Computed values

With DFT-r2SCAN, we obtain for Sr2In2O5 in C2/m a % change in a per 1% change in cell volume of 0.45, a per cent change in b-axis length for a unit-cell volume change of 1 per cent of 0.13 and a linear strain along c (%) per 1% increase in volume of 0.48.

With r²SCAN+U, we obtain for Mg2FeO4 in Cmmm, no. 65 a % change in a per 1% change in cell volume of 0.45, a per cent change in b-axis length for a unit-cell volume change of 1 per cent of 0.28 and a linear strain along c (%) per 1% increase in volume of 0.27.

With DFT-r2SCAN, we obtain for Tb2Pd2Pb in P4/mbm, no. 127 a % change in a per 1% change in cell volume of 0.30 and a linear strain along c (%) per 1% increase in volume of 0.39.

With DFT-r2SCAN, we obtain for La4Al3O10 in I4/mmm, no. 139 a % change in a per 1% change in cell volume of 0.34 and a linear strain along c (%) per 1% increase in volume of 0.33.

Calculations on MnSiO3 in C2/c, no. 15 with r²SCAN+U yield a % change in a per 1% change in cell volume of 0.44, a per cent change in b-axis length for a unit-cell volume change of 1 per cent of 0.42 and a linear strain along c (%) per 1% increase in volume of 0.37.

Calculations on BiInS2 in C2/m, no. 12 with r²SCAN+rVV10 yield a % change in a per 1% change in cell volume of 0.24, a per cent change in b-axis length for a unit-cell volume change of 1 per cent of 0.27 and a linear strain along c (%) per 1% increase in volume of 0.50.

Calculations on CuCN2 in Cmcm, no. 63 with r²SCAN+rVV10 yield a % change in a per 1% change in cell volume of 0.10, a per cent change in b-axis length for a unit-cell volume change of 1 per cent of 0.81 and a linear strain along c (%) per 1% increase in volume of 0.09.